{"compound": "Sr₂MgGeN", "space_group": "P4/mmm, No. 123", "method": "r2SCAN", "field gradient Vzz (N) [×10²¹ V/m²]": 2.16, "field gradient's asymmetry (N)": 0.00, "quadrupole coupling size (N) [MHz]": 1.07, "highest NQR line (N) [MHz]": 0.800}
{"compound": "Cu₄Zr₂Se₅S", "space_group": "Cm, No. 8", "method": "PBEsol", "transverse speed of sound in a polycrystal [km/s]": 2.046, "elastic Debye temperature [K]": 252.2}
{"compound": "Ba₇Al₁₃", "space_group": "P3̄m1, No. 164", "method": "LDA", "density of states within about 0.4 eV of the Fermi level [states/eV per atom]": 0.485}
{"compound": "BiNiSe", "space_group": "P2₁3, No. 198", "method": "r2SCAN", "mean phonon frequency (Bi) [cm-1]": 89, "mean phonon frequency (Ni) [cm-1]": 167, "mean phonon frequency (Se) [cm-1]": 146}
{"compound": "Rb₂LiMoF₆", "space_group": "Fm3̄m, No. 225", "method": "r²SCAN+U", "mean electron effective mass [m_e]": 26.00}
{"compound": "Sr₃Al₂Sn₂", "space_group": "Immm, No. 71", "method": "PBEsol + SOC", "plasma energy [eV]": 2.3, "root mean square Fermi speed [×10⁶ m/s]": 0.47, "states of both spins at Fermi level [per eV per atom]": 0.29, "electron phonon coupling lambda": 0.28, "transport electron phonon coupling": 0.29, "phonon energy below which half of the transport coupling lies [meV]": 12}
{"compound": "ScRu₅Al₄", "space_group": "P4/mmm, No. 123", "method": "r2SCAN", "field gradient Vzz (Sc) [×10²¹ V/m²]": -0.80, "field gradient's asymmetry (Sc)": 0.00, "quadrupole coupling size (Sc) [MHz]": 4.27, "highest NQR line (Sc) [MHz]": 0.914}
{"compound": "CaAg3Au", "space_group": "I4mm", "method": "r2SCAN", "nearest neighbours (Ag–Au) [Å]": 2.69, "nearest neighbours (Ag–Ag) [Å]": 2.79, "nearest neighbours (Ca–Au) [Å]": 3.08}
{"compound": "corundum-type titanium sesquioxide", "method": "optB86b-vdW", "elastic constant C33 [GPa]": 317, "elastic constant C44 [GPa]": 96.7, "elastic constant C66 [GPa]": 87.7}
{"compound": "NiGa2O4", "space_group": "Imma", "method": "r²SCAN+U", "elastic constant (C44) [GPa]": 48.4, "elastic constant (C55) [GPa]": 107, "elastic constant (C66) [GPa]": 47.5}
{"compound": "Nb₄Ge₃", "space_group": "P2/m, No. 10", "method": "r2SCAN", "net magnetic moment [μB/atom]": 0.0}
{"compound": "ScTaS₄", "space_group": "P2/m, No. 10", "method": "r²SCAN+rVV10", "shear modulus [GPa]": 28.3, "Young's modulus [GPa]": 68.5, "Poisson ratio": 0.21, "density [g/cm³]": 4.63, "hydrostatic bulk modulus [GPa]": 31.1, "universal anisotropy index": 4.2}
{"compound": "GaAl2P3", "space_group": "Imm2", "system": "at 2 GPa", "method": "LDA", "volume [Å³/atom]": 20}
{"compound": "WIr₂", "space_group": "Cmcm, No. 63", "method": "r2SCAN", "electrons per atom (filled shells, W 5d)": 4.9, "band centre from the Fermi level (filled shells, W 5d) [eV]": -3.32, "electrons per atom (filled shells, Ir 5d)": 7.8, "band centre from the Fermi level (filled shells, Ir 5d) [eV]": -3.72}
{"compound": "Sr₂ZnSbP", "space_group": "Cmc2₁, No. 36", "system": "calculated at 300 K", "method": "r²SCAN+rVV10", "median speed (heat carriers along the best direction) [km/s]": 1.5, "median lifetime (heat carriers along the best direction) [ps]": 10}
{"compound": "PdNi₅", "space_group": "P6̄2m, No. 189", "method": "HSE06", "remark": "doubtful: it includes the strain energy of another functional's geometry", "formation energy [eV/atom]": -0.1}